Calculated properties

r²SCAN gives MnV2S4 (C2/m) a Mn-site Vzz of -1.82 ×10²¹ V/m², a (Vxx − Vyy)/Vzz at the Mn site of 0.19, a Mn quadrupolar coupling constant CQ (absolute value) of 14.5 MHz, a maximum manganese nuclear quadrupole resonance (NQR) frequency of 4.33 MHz, a V-site Vzz of 2.80 ×10²¹ V/m² and a (Vxx − Vyy)/Vzz at the V site of 0.48. r²SCAN predicts that CaCuZnSi2 (I-4m2) has a Ca-site Vzz of 0.68 ×10²¹ V/m², a (Vxx − Vyy)/Vzz at the Ca site of 0.00, a Ca quadrupolar coupling constant CQ (absolute value) of 0.668 MHz, a maximum calcium nuclear quadrupole resonance (NQR) frequency of 0.143 MHz, a Cu-site Vzz of -1.83 ×10²¹ V/m² and a (Vxx − Vyy)/Vzz at the Cu site of 0.00. r²SCAN predicts that MgRuSn₂ (No. 63) has a Mg-site Vzz of -2.18 ×10²¹ V/m², a (Vxx − Vyy)/Vzz at the Mg site of 0.63, a Mg quadrupolar coupling constant CQ (absolute value) of 10.5 MHz, a maximum magnesium nuclear quadrupole resonance (NQR) frequency of 2.95 MHz, a Ru-site Vzz of 7.77 ×10²¹ V/m² and a (Vxx − Vyy)/Vzz at the Ru site of 0.11. r²SCAN gives PtInGa (No. 62) an In-site Vzz of -2.81 ×10²¹ V/m², a (Vxx − Vyy)/Vzz at the In site of 0.18, an In quadrupolar coupling constant CQ (absolute value) of 52.5 MHz, a maximum indium nuclear quadrupole resonance (NQR) frequency of 8.73 MHz, a Ga-site Vzz of 2.24 ×10²¹ V/m² and a (Vxx − Vyy)/Vzz at the Ga site of 0.03. r²SCAN gives La₂NiCu (No. 38) a Ni-site Vzz of 4.08 ×10²¹ V/m², a (Vxx − Vyy)/Vzz at the Ni site of 0.83, a Ni quadrupolar coupling constant CQ (absolute value) of 16.0 MHz, a maximum nickel nuclear quadrupole resonance (NQR) frequency of 8.87 MHz, a Cu-site Vzz of 5.02 ×10²¹ V/m² and a (Vxx − Vyy)/Vzz at the Cu site of 0.74. r²SCAN+rVV10 predicts that Rb2MgHgI6 (P1) has a Mg-site Vzz of -1.59 ×10²¹ V/m², a (Vxx − Vyy)/Vzz at the Mg site of 0.95, a Mg quadrupolar coupling constant CQ (absolute value) of 7.65 MHz and a maximum magnesium nuclear quadrupole resonance (NQR) frequency of 2.04 MHz. r²SCAN+U gives RbCeSn₂Br₈ (No. 2) a Rb-site Vzz of -3.02 ×10²¹ V/m², a (Vxx − Vyy)/Vzz at the Rb site of 0.20, a Rb quadrupolar coupling constant CQ (absolute value) of 9.76 MHz, a maximum rubidium nuclear quadrupole resonance (NQR) frequency of 4.91 MHz, a Sn-site Vzz of -12.7 ×10²¹ V/m² and a (Vxx − Vyy)/Vzz at the Sn site of 0.24. r²SCAN gives Y₂ScMg₆ (No. 191) an Y-site Vzz of 2.22 ×10²¹ V/m², a (Vxx − Vyy)/Vzz at the Y site of 0.00, a Sc-site Vzz of -3.37 ×10²¹ V/m², a (Vxx − Vyy)/Vzz at the Sc site of 0.00, a Sc quadrupolar coupling constant CQ (absolute value) of 17.9 MHz and a maximum scandium nuclear quadrupole resonance (NQR) frequency of 3.84 MHz. r²SCAN predicts that CaPd₄Si₄ (No. 137) has a Ca-site Vzz of -0.31 ×10²¹ V/m², a (Vxx − Vyy)/Vzz at the Ca site of 0.00, a Ca quadrupolar coupling constant CQ (absolute value) of 0.309 MHz, a maximum calcium nuclear quadrupole resonance (NQR) frequency of 0.066 MHz, a Pd-site Vzz of 1.13 ×10²¹ V/m² and a (Vxx − Vyy)/Vzz at the Pd site of 0.54. r²SCAN predicts that Ta₂Nb₅Co₆ (No. 166) has a Ta-site Vzz of 23.7 ×10²¹ V/m², a (Vxx − Vyy)/Vzz at the Ta site of 0.06, a Ta quadrupolar coupling constant CQ (absolute value) of 1814 MHz, a maximum tantalum nuclear quadrupole resonance (NQR) frequency of 389 MHz, a Co-site Vzz of 1.63 ×10²¹ V/m² and a (Vxx − Vyy)/Vzz at the Co site of 0.72. r²SCAN predicts that TiSnSe₂ (No. 166) has a Se-site Vzz of 7.31 ×10²¹ V/m² and a (Vxx − Vyy)/Vzz at the Se site of 0.00. r²SCAN gives Nb8Co2PdSb4 (I-42m) a Sb-site Vzz of 4.26 ×10²¹ V/m², a (Vxx − Vyy)/Vzz at the Sb site of 0.77, a Sb quadrupolar coupling constant CQ (absolute value) of 56.0 MHz and a maximum antimony nuclear quadrupole resonance (NQR) frequency of 15.4 MHz.